First-principles data

Within DFT (PBEsol), Si-I (under 4 GPa) (remark: doubtful) is found to have a mean linear thermal expansion coefficient at 300 K of 1.033 10⁻⁶/K. Experimentally, Si (Fd-3m) at ambient pressure has a linear thermal expansion coefficient of 2.6 10⁻⁶/K (substrate).
ordered Cd<sub>0.5</sub>Zn<sub>0.5</sub>O (No. 115) was studied in DFT (PBEsol) (remark: doubtful), where its mean linear thermal expansion coefficient at 300 K equals 2.265 10⁻⁶/K.